Computed values

- Al4SnO8 in C2/m: G0W0 from r²SCAN calculated minimum direct gap minus fundamental gap from G0W0, excluding exciton binding 0.08 eV